| Formula | System | Theory | Hole density-of-states effective mass (HSE06) [m₀] |
|---|---|---|---|
| hexagonal GeSe | carriers: holes | HSE06 with spin-orbit coupling where it matters, at 300 K | 0.78 |